DFT results

MgZnNi3O8 [R-3m], temperature: 300 by r2SCAN+U → c-axis lattice thermal conductivity at 300 K from the Boltzmann transport equation with r2SCAN+U 7.42 W/(m K), relative increase in r²SCAN+U κ_ph at T = 300 K with isotope scattering switched off 2.8 %